{"formula": "Pnma YScO₃(001)/Pm3̄m NiAl(110) interface", "xc": "r²SCAN+rVV10", "remark": "an idealized interface; this method failed its lab check", "inverse interface capacitance (electronic and ionic response) [m²/F]": 0.3, "additional equivalent oxide thickness (EOT) including ionic relaxation [Å]": 0.1}